{"compound": "AlB2Ru5Ta2", "space_group": "P4/mbm", "method": "PBE", "magnetic moment per formula unit [μB]": 0.00}
{"compound": "Cd9Ce2Y", "space_group": "Immm", "method": "PBEsol+SOC", "remark": "another spin order may be lower", "magnetic moment per formula unit [μB]": 1.78}
{"compound": "AsTeV", "space_group": "Immm", "method": "HSE06", "remark": "other calculations of this phase find no net moment", "magnetic moment per formula unit [μB]": 1.11}
{"compound": "IrLa", "space_group": "Pnma", "method": "r²SCAN", "magnetic moment per formula unit [μB]": 0.00}
{"compound": "SrB2O3(OH)2", "space_group": "P21/c", "method": "optB86b-vdW", "magnetic moment per formula unit [μB]": 0.00}
{"compound": "O5Ti2Tl2", "space_group": "C2/m", "method": "r²SCAN+rVV10", "magnetic moment per formula unit [μB]": 0.00}
{"compound": "MnS4Y2", "space_group": "Fd-3m", "method": "LDA", "remark": "other calculations of this phase find no net moment", "magnetic moment per formula unit [μB]": 5.00}
{"compound": "OSc3Zr", "space_group": "P4/mmm", "method": "r²SCAN", "magnetic moment per formula unit [μB]": 0.00}
{"compound": "Ag12Ga2Hg3Mg3", "space_group": "R32", "method": "PBEsol", "magnetic moment per formula unit [μB]": 0.00}
{"compound": "AuCNi3", "space_group": "R-3m", "method": "r²SCAN", "remark": "another spin order may be lower", "magnetic moment per formula unit [μB]": 0.92}
{"compound": "As2Ba2Mg3Te2", "space_group": "P2/m", "method": "r²SCAN+rVV10", "magnetic moment per formula unit [μB]": 0.00}
{"compound": "CrCs2MnS4", "space_group": "C2", "method": "r²SCAN", "magnetic moment per formula unit [μB]": 7.00}
{"compound": "GeMnMoTa", "space_group": "F-43m", "method": "PBEsol", "remark": "another spin order may be lower", "magnetic moment per formula unit [μB]": 1.88}
{"compound": "FeMnSi", "space_group": "P-3m1", "method": "r²SCAN", "magnetic moment per formula unit [μB]": 0.00}
{"compound": "spinel Cr2FeO4", "method": "rev-vdW-DF2", "magnetic moment per formula unit [μB]": 1.00}
{"compound": "Al10SiO17", "space_group": "P63mc", "method": "HSE06", "magnetic moment per formula unit [μB]": 0.00}
{"compound": "Ruddlesden-Popper Ba2O4Sn", "space_group": "I4/mmm", "method": "HSE06", "magnetic moment per formula unit [μB]": 0.00}
{"compound": "Sc9Ga3O2", "space_group": "P-3m1", "method": "r²SCAN", "magnetic moment per formula unit [μB]": 3.53}
{"compound": "RbK2Mn2F7", "space_group": "I4/mmm", "method": "r²SCAN+U", "magnetic moment per formula unit [μB]": 0.00}
{"compound": "AgBi4Ga3Mg", "space_group": "P-43m", "method": "r²SCAN+rVV10", "magnetic moment per formula unit [μB]": 0.00}
{"compound": "Ag2O5Si", "space_group": "C2/m", "method": "r²SCAN", "magnetic moment per formula unit [μB]": 0.00}
{"compound": "HO2Rh", "space_group": "Fdd2", "method": "r²SCAN+D4", "magnetic moment per formula unit [μB]": 0.00}
{"compound": "Cr2O7Rh2", "space_group": "Fd-3m", "method": "r²SCAN", "remark": "another spin order may be lower", "magnetic moment per formula unit [μB]": 3.99}
{"compound": "InNiSe8Ti4", "space_group": "F-43m", "method": "PBEsol", "remark": "another spin order may be lower", "magnetic moment per formula unit [μB]": 1.88}